Computed values

We ran r²SCAN on tetragonal HfFe₄P₂ [P4₂/mnm] and found that its E_f is -0.57 eV/atom.

We ran PET-MAD-S 1.6 (machine-learned potential) on monoclinic Ba₂Al [C2/m] and found that its E_f is -0.16 eV/atom.

When trigonal KPtAtO₆ [P312] is calculated with r²SCAN, the E_f is -0.68 eV/atom.

We ran r²SCAN on orthorhombic TiNb₂Sb [Ama2] and found that its E_f is -0.38 eV/atom.

We ran rMS-RPBEl on monoclinic Fe₅Co [P2/m] (remark: doubtful: it includes the strain energy of another functional's geometry) and found that its E_f is -0.05 eV/atom.

When trigonal ordered Zr₀.₅Ti₀.₅As [P3̄m1] is calculated with r²SCAN, the E_f is -1.18 eV/atom.

When tetragonal La₃Si₂ [P4/mbm] is calculated with PBE+D3, the E_f is -0.66 eV/atom.

When orthorhombic lithium selenogallate (LiGaSe₂) [Pna2₁] is calculated with r²SCAN, the E_f is -1.06 eV/atom.